We ran r2SCAN+U on RuNiSr₄O₈ (space group Cmmm, No. 65) and found that its unscreened plasma frequency is 0.60 eV, its root-mean-square Fermi velocity is 1.56 ×10⁵ m/s, its ρ_0λ product is 267 ×10⁻¹⁶ Ω m², its lowest Drude plasma frequency is 0.14 eV, its plasma frequency along the direction where it is highest is 0.78 eV and its resistivity × MFP along the best axis is 168 ×10⁻¹⁶ Ω m².
We ran r2SCAN meta-GGA on Al₂NiHf₃C (space group Fd-3m, No. 227) and found that its unscreened plasma frequency is 1.54 eV, its root-mean-square Fermi velocity is 1.66 ×10⁵ m/s and its ρ_0λ product is 40.5 ×10⁻¹⁶ Ω m².
We ran r2SCAN meta-GGA on Al₄Cu₂La (space group Pnma, No. 62) and found that its unscreened plasma frequency is 3.43 eV, its root-mean-square Fermi velocity is 5.44 ×10⁵ m/s, its ρ_0λ product is 23.9 ×10⁻¹⁶ Ω m², its lowest Drude plasma frequency is 2.70 eV, its plasma frequency along the direction where it is highest is 4.28 eV and its resistivity × MFP along the best axis is 15.8 ×10⁻¹⁶ Ω m².
We ran r2SCAN meta-GGA on SnHf₅Sb₂ (space group I4/mcm, No. 140) and found that its unscreened plasma frequency is 2.24 eV, its root-mean-square Fermi velocity is 2.73 ×10⁵ m/s, its ρ_0λ product is 29.5 ×10⁻¹⁶ Ω m², its lowest Drude plasma frequency is 1.79 eV, its plasma frequency along the direction where it is highest is 2.94 eV and its resistivity × MFP along the best axis is 19.9 ×10⁻¹⁶ Ω m².
We ran r2SCAN meta-GGA on Al₂Ir₃Sc (space group P4/mmm, No. 123) and found that its unscreened plasma frequency is 4.10 eV, its root-mean-square Fermi velocity is 5.57 ×10⁵ m/s, its ρ_0λ product is 20.2 ×10⁻¹⁶ Ω m², its lowest Drude plasma frequency is 3.58 eV, its plasma frequency along the direction where it is highest is 4.34 eV and its resistivity × MFP along the best axis is 16.9 ×10⁻¹⁶ Ω m².
When InZr₂S (space group R3m, No. 160) is calculated with r2SCAN meta-GGA, the unscreened plasma frequency is 3.54 eV, the root-mean-square Fermi velocity is 4.24 ×10⁵ m/s, the ρ_0λ product is 17.4 ×10⁻¹⁶ Ω m², the lowest Drude plasma frequency is 2.15 eV, the plasma frequency along the direction where it is highest is 4.06 eV and the resistivity × MFP along the best axis is 13.4 ×10⁻¹⁶ Ω m².
We ran r2SCAN meta-GGA on Pt₂Rh₅Ni₂ (space group C2/m, No. 12) and found that its unscreened plasma frequency is 4.83 eV, its root-mean-square Fermi velocity is 3.38 ×10⁵ m/s, its ρ_0λ product is 8.24 ×10⁻¹⁶ Ω m², its lowest Drude plasma frequency is 4.43 eV, its plasma frequency along the direction where it is highest is 5.06 eV and its resistivity × MFP along the best axis is 7.67 ×10⁻¹⁶ Ω m².
We ran r2SCAN meta-GGA on Zn₆PdNi₅ (space group Cmmm, No. 65) and found that its unscreened plasma frequency is 6.17 eV, its root-mean-square Fermi velocity is 8.19 ×10⁵ m/s, its ρ_0λ product is 10.9 ×10⁻¹⁶ Ω m², its lowest Drude plasma frequency is 5.20 eV, its plasma frequency along the direction where it is highest is 7.65 eV and its resistivity × MFP along the best axis is 7.11 ×10⁻¹⁶ Ω m².
We ran r2SCAN meta-GGA on La5Ge3P (space group P63/mcm) and found that its unscreened plasma frequency is 0.47 eV, its root-mean-square Fermi velocity is 2.51 ×10⁵ m/s, its ρ_0λ product is 593 ×10⁻¹⁶ Ω m², its lowest Drude plasma frequency is 0.37 eV, its plasma frequency along the direction where it is highest is 0.62 eV and its resistivity × MFP along the best axis is 377 ×10⁻¹⁶ Ω m².
We ran r2SCAN meta-GGA on AlRh₃Ca₂ (space group R-3m, No. 166) and found that its unscreened plasma frequency is 3.87 eV, its root-mean-square Fermi velocity is 4.97 ×10⁵ m/s, its ρ_0λ product is 17.1 ×10⁻¹⁶ Ω m², its lowest Drude plasma frequency is 3.72 eV, its plasma frequency along the direction where it is highest is 4.17 eV and its resistivity × MFP along the best axis is 16.3 ×10⁻¹⁶ Ω m².
We ran r2SCAN meta-GGA on MgCoRh2N (space group P4/mmm) and found that its unscreened plasma frequency is 3.05 eV, its root-mean-square Fermi velocity is 2.77 ×10⁵ m/s, its ρ_0λ product is 16.8 ×10⁻¹⁶ Ω m², its lowest Drude plasma frequency is 2.26 eV, its plasma frequency along the direction where it is highest is 3.38 eV and its resistivity × MFP along the best axis is 13.7 ×10⁻¹⁶ Ω m².
We ran r2SCAN meta-GGA on WTi (space group Cmmm, No. 65) and found that its unscreened plasma frequency is 3.68 eV, its root-mean-square Fermi velocity is 2.81 ×10⁵ m/s, its ρ_0λ product is 11.6 ×10⁻¹⁶ Ω m², its lowest Drude plasma frequency is 3.53 eV, its plasma frequency along the direction where it is highest is 3.93 eV and its resistivity × MFP along the best axis is 10.7 ×10⁻¹⁶ Ω m².
We ran r2SCAN+rVV10 on Cr₃Mn₃Te₈ (space group R-3m, No. 166) and found that its unscreened plasma frequency is 1.59 eV, its root-mean-square Fermi velocity is 3.57 ×10⁵ m/s, its ρ_0λ product is 75.1 ×10⁻¹⁶ Ω m², its lowest Drude plasma frequency is 1.09 eV, its plasma frequency along the direction where it is highest is 1.79 eV and its resistivity × MFP along the best axis is 61.1 ×10⁻¹⁶ Ω m².
We ran r2SCAN meta-GGA on Zr3Ag5 (space group P4/mmm) and found that its unscreened plasma frequency is 3.55 eV, its root-mean-square Fermi velocity is 4.40 ×10⁵ m/s, its ρ_0λ product is 19.1 ×10⁻¹⁶ Ω m², its lowest Drude plasma frequency is 3.34 eV, its plasma frequency along the direction where it is highest is 3.65 eV and its resistivity × MFP along the best axis is 17.1 ×10⁻¹⁶ Ω m².
When Pt₆Ni₂LaCaB₂ (space group Cmmm, No. 65) is calculated with r2SCAN meta-GGA, the unscreened plasma frequency is 2.76 eV, the root-mean-square Fermi velocity is 2.97 ×10⁵ m/s, the ρ_0λ product is 23.8 ×10⁻¹⁶ Ω m², the lowest Drude plasma frequency is 2.56 eV, the plasma frequency along the direction where it is highest is 3.10 eV and the resistivity × MFP along the best axis is 16.6 ×10⁻¹⁶ Ω m².
We ran r2SCAN meta-GGA on CaNi2GeN (space group Cmcm) and found that its unscreened plasma frequency is 3.23 eV, its root-mean-square Fermi velocity is 3.45 ×10⁵ m/s, its ρ_0λ product is 17.8 ×10⁻¹⁶ Ω m², its lowest Drude plasma frequency is 2.90 eV, its plasma frequency along the direction where it is highest is 3.46 eV and its resistivity × MFP along the best axis is 15.9 ×10⁻¹⁶ Ω m².
We ran r2SCAN meta-GGA on Sc2HfPt2 (space group P4/mbm) and found that its unscreened plasma frequency is 2.91 eV, its root-mean-square Fermi velocity is 2.71 ×10⁵ m/s, its ρ_0λ product is 16.7 ×10⁻¹⁶ Ω m², its lowest Drude plasma frequency is 2.72 eV, its plasma frequency along the direction where it is highest is 3.24 eV and its resistivity × MFP along the best axis is 13.5 ×10⁻¹⁶ Ω m².
When Bi₂ZnSc₆ (space group P-62m, No. 189) is calculated with r2SCAN meta-GGA, the unscreened plasma frequency is 1.55 eV, the root-mean-square Fermi velocity is 2.16 ×10⁵ m/s, the ρ_0λ product is 47.3 ×10⁻¹⁶ Ω m², the lowest Drude plasma frequency is 1.31 eV, the plasma frequency along the direction where it is highest is 1.95 eV and the resistivity × MFP along the best axis is 29.3 ×10⁻¹⁶ Ω m².
We ran r2SCAN meta-GGA on AgPdSrSb₂ (space group P4/nmm, No. 129) and found that its unscreened plasma frequency is 3.60 eV, its root-mean-square Fermi velocity is 6.18 ×10⁵ m/s, its ρ_0λ product is 24.7 ×10⁻¹⁶ Ω m², its lowest Drude plasma frequency is 2.59 eV, its plasma frequency along the direction where it is highest is 4.01 eV and its resistivity × MFP along the best axis is 20.3 ×10⁻¹⁶ Ω m².
When NiCaSi (space group P2₁3, No. 198) is calculated with r2SCAN meta-GGA, the unscreened plasma frequency is 2.69 eV, the root-mean-square Fermi velocity is 5.13 ×10⁵ m/s and the ρ_0λ product is 35.4 ×10⁻¹⁶ Ω m².
When RhTaTe₄ (space group Pmn2₁, No. 31) is calculated with r2SCAN+rVV10, the unscreened plasma frequency is 1.09 eV, the root-mean-square Fermi velocity is 3.17 ×10⁵ m/s, the ρ_0λ product is 141 ×10⁻¹⁶ Ω m², the lowest Drude plasma frequency is 0.66 eV, the plasma frequency along the direction where it is highest is 1.60 eV and the resistivity × MFP along the best axis is 70.3 ×10⁻¹⁶ Ω m².
We ran r2SCAN meta-GGA on La2Mn3FeGe4 (space group P-4m2) and found that its unscreened plasma frequency is 1.16 eV, its root-mean-square Fermi velocity is 1.71 ×10⁵ m/s, its ρ_0λ product is 70.5 ×10⁻¹⁶ Ω m², its lowest Drude plasma frequency is 0.61 eV, its plasma frequency along the direction where it is highest is 1.36 eV and its resistivity × MFP along the best axis is 51.0 ×10⁻¹⁶ Ω m².
We ran r2SCAN meta-GGA on FeGa (space group R-3m) and found that its unscreened plasma frequency is 3.51 eV, its root-mean-square Fermi velocity is 3.62 ×10⁵ m/s, its ρ_0λ product is 21.3 ×10⁻¹⁶ Ω m², its lowest Drude plasma frequency is 3.50 eV, its plasma frequency along the direction where it is highest is 3.54 eV and its resistivity × MFP along the best axis is 20.0 ×10⁻¹⁶ Ω m².
We ran r2SCAN+rVV10 on InSr₂TeSe₅ (space group Cmc2₁, No. 36) and found that its unscreened plasma frequency is 1.95 eV, its root-mean-square Fermi velocity is 8.54 ×10⁵ m/s, its ρ_0λ product is 111 ×10⁻¹⁶ Ω m², its lowest Drude plasma frequency is 0.08 eV, its plasma frequency along the direction where it is highest is 3.36 eV and its resistivity × MFP along the best axis is 37.2 ×10⁻¹⁶ Ω m².
When USbAs (space group P4/nmm, No. 129) is calculated with r2SCAN meta-GGA, the unscreened plasma frequency is 2.33 eV, the root-mean-square Fermi velocity is 4.13 ×10⁵ m/s, the ρ_0λ product is 43.7 ×10⁻¹⁶ Ω m², the lowest Drude plasma frequency is 0.76 eV, the plasma frequency along the direction where it is highest is 2.80 eV and the resistivity × MFP along the best axis is 30.8 ×10⁻¹⁶ Ω m².
We ran r2SCAN meta-GGA on Au₅IrMg₆ (space group Cmmm, No. 65) and found that its unscreened plasma frequency is 6.73 eV, its root-mean-square Fermi velocity is 9.72 ×10⁵ m/s, its ρ_0λ product is 11.0 ×10⁻¹⁶ Ω m², its lowest Drude plasma frequency is 6.23 eV, its plasma frequency along the direction where it is highest is 7.01 eV and its resistivity × MFP along the best axis is 10.3 ×10⁻¹⁶ Ω m².
We ran r2SCAN meta-GGA on Sn₄AuRh (space group Pbam, No. 55) and found that its unscreened plasma frequency is 3.80 eV, its root-mean-square Fermi velocity is 6.08 ×10⁵ m/s, its ρ_0λ product is 22.2 ×10⁻¹⁶ Ω m², its lowest Drude plasma frequency is 3.74 eV, its plasma frequency along the direction where it is highest is 3.89 eV and its resistivity × MFP along the best axis is 20.7 ×10⁻¹⁶ Ω m².
When Rh₉Zr₃Y₃Si₂ (space group P-62m, No. 189) is calculated with r2SCAN meta-GGA, the unscreened plasma frequency is 3.02 eV, the root-mean-square Fermi velocity is 4.59 ×10⁵ m/s, the ρ_0λ product is 26.1 ×10⁻¹⁶ Ω m², the lowest Drude plasma frequency is 1.68 eV, the plasma frequency along the direction where it is highest is 4.65 eV and the resistivity × MFP along the best axis is 11.7 ×10⁻¹⁶ Ω m².
We ran r2SCAN meta-GGA on Ba6IrPtAg2 (space group R3) and found that its unscreened plasma frequency is 2.05 eV, its root-mean-square Fermi velocity is 2.96 ×10⁵ m/s, its ρ_0λ product is 37.8 ×10⁻¹⁶ Ω m², its lowest Drude plasma frequency is 2.03 eV, its plasma frequency along the direction where it is highest is 2.10 eV and its resistivity × MFP along the best axis is 36.6 ×10⁻¹⁶ Ω m².
When AgPd₂Fe (space group P4/mmm, No. 123) is calculated with r2SCAN meta-GGA, the unscreened plasma frequency is 6.04 eV, the root-mean-square Fermi velocity is 7.44 ×10⁵ m/s, the ρ_0λ product is 11.9 ×10⁻¹⁶ Ω m², the lowest Drude plasma frequency is 5.74 eV, the plasma frequency along the direction where it is highest is 6.60 eV and the resistivity × MFP along the best axis is 9.87 ×10⁻¹⁶ Ω m².
We ran r2SCAN meta-GGA on CrB-type PtZr and found that its unscreened plasma frequency is 3.93 eV, its root-mean-square Fermi velocity is 5.43 ×10⁵ m/s, its ρ_0λ product is 18.0 ×10⁻¹⁶ Ω m², its lowest Drude plasma frequency is 3.38 eV, its plasma frequency along the direction where it is highest is 4.70 eV and its resistivity × MFP along the best axis is 12.9 ×10⁻¹⁶ Ω m².
When Au8In3Ga2 (space group C2/m) is calculated with r2SCAN meta-GGA, the unscreened plasma frequency is 5.61 eV, the root-mean-square Fermi velocity is 8.88 ×10⁵ m/s, the ρ_0λ product is 15.1 ×10⁻¹⁶ Ω m², the lowest Drude plasma frequency is 4.91 eV, the plasma frequency along the direction where it is highest is 6.13 eV and the resistivity × MFP along the best axis is 12.8 ×10⁻¹⁶ Ω m².